Computed values

[r²SCAN] BaCo₄P₄Sc (space group P4/mmm): atomic volume = 15.2 A^3/atom
[GGA-PBEsol] O₉Si₄Sr (space group P6̄c2): θ_D from elastic constants = 667.9 K
[r²SCAN+U] YCr0.5P0.5O4 (space group I4122), random alloy: ΔH_mix = 3.9 meV atom⁻¹, interaction parameter Ω = 0.094 eV per shared site, spin magnetisation per atom = 0.08 μ_B/atom, density = 4.28 g cm⁻³, volume in excess of the Vegard's law prediction = 0.1 %
[r²SCAN+rVV10] Cl₆HgPdRb₂ (space group I4/mmm): E_above_hull = 21 meV atom⁻¹, cohesive energy per atom = 2.89 eV/atom, density = 4.12 g cm⁻³, formation energy per atom including spin-orbit coupling = -1.419 eV/atom
[r²SCAN+rVV10] Ca₂Cl₅Cs₃I₂ (space group I4/mmm): CBM effective mass = 0.83 mₑ
[r²SCAN] BiZnF6 (space group P-31c): fluorine 2p occupation number per atom = 5.6, fluorine 2p band centre (filled states only, Fermi level at zero) = -3.59 eV
[r²SCAN with spin–orbit coupling] FO₂Sb (space group Cc), hole carriers (remark: The holes are so heavy that they may hop rather than move in bands, which the calculation assumes): largest ratio of power factor to scattering time at 300 K = 14 ×10¹⁰ W/(m K² s), largest ratio of power factor to scattering time at 600 K = 19 ×10¹⁰ W/(m K² s), largest ratio of power factor to scattering time at 900 K = 18 ×10¹⁰ W/(m K² s)
[r²SCAN] MnZn6 (space group Fm-3m): single-crystal elastic constant C11 = 120 GPa, single-crystal elastic constant C12 = 64.2 GPa, single-crystal elastic constant C44 = 65.8 GPa